First-principles data

## PtInTe in Pca21
r2SCAN results
volume of the conventional unit cell (Z = 4): 282.6 Å³

## Ga₃N₂As in Imm2
PBE results
volume of the conventional unit cell (Z = 2): 180.5 Å³

## WZ gallium arsenide
LDA results
volume of the conventional unit cell: 87.87 Å³
number of formula units Z: 2
volume per atom: 21.97 Å³

## SbNO in Cc
PET-MAD-S 1.6 (machine-learned potential) results
volume of the conventional unit cell (Z = 4): 246.6 Å³